{"compound": "trigonal BiH6Li", "space_group": "#149", "method": "HISS+SOC", "volume of the unit cell (8 atoms) [Å³]": 84.46}
{"compound": "cubic AlCsS2", "space_group": "#227", "method": "MACE-MPA-0 (machine-learned potential)", "conventional cell volume (32 atoms) [Å³]": 1079}
{"compound": "cubic Br3RbYb", "space_group": "#221", "method": "PBEsol", "unit cell volume [Å³]": 172.2, "number of atoms in the cell": 5}
{"compound": "GaN (gallium nitride)", "method": "RPBE", "volume of the conventional unit cell (Z = 2) [Å³]": 48.12}
{"compound": "PtXeF6", "space_group": "P-1", "method": "r²SCAN", "volume of the unit cell [Å³]": 148.0, "number of atoms in the cell": 8}
{"compound": "monoclinic K2Se4SnU", "space_group": "#10", "method": "r2SCAN+rVV10", "conventional cell volume (8 atoms) [Å³]": 239.1}
{"compound": "RePt2Ni", "space_group": "P4/mmm", "method": "PET-OMat-S (machine-learned potential)", "volume of the conventional unit cell [Å³]": 57.40, "number of atoms in the cell": 4}
{"compound": "Nd3Te4", "space_group": "I-43d", "method": "r²SCAN", "volume of the unit cell (Z = 4) [Å³]": 873.0, "volume per atom [Å³]": 31.18}
{"compound": "cubic VW", "space_group": "#227", "method": "PBEsol", "unit cell volume [Å³]": 229.2, "number of formula units Z": 8, "volume per atom [Å³]": 14.33}
{"compound": "monoclinic Ca2Li4MgN6Si2", "space_group": "#12", "method": "HSEsol", "unit cell volume (30 atoms) [Å³]": 312.9}
{"compound": "monoclinic Ir2O7Ti", "space_group": "#14", "method": "r2SCAN+rVV10", "volume of the unit cell [Å³]": 435.2, "number of formula units Z": 4}
{"compound": "rhombohedral Au2SbSn", "space_group": "#166", "method": "LDA", "unit cell volume (hexagonal axes) [Å³]": 264.4, "number of atoms in the cell": 12}
{"compound": "tetragonal Bi2ILaO4", "space_group": "#123", "method": "HSE06", "volume of the unit cell (Z = 1) [Å³]": 156.1, "volume per atom [Å³]": 19.51}
{"compound": "rhombohedral Ge3Si11", "space_group": "#160", "method": "rev-vdW-DF2", "volume of the unit cell (hexagonal axes) [Å³]": 882.5, "number of atoms in the cell": 42}
{"compound": "orthorhombic P4Se3 (tetraphosphorus triselenide)", "space_group": "#62", "method": "r2SCAN+D4", "volume of the conventional unit cell [Å³]": 754.6, "number of formula units Z": 4, "volume per atom [Å³]": 26.95}
{"compound": "monoclinic In2Li2SSe4Zn", "space_group": "#8", "method": "PET-OMat-S+D3(BJ) (machine-learned potential)", "unit-cell volume (20 atoms) [Å³]": 483.9, "volume per atom [Å³]": 24.19}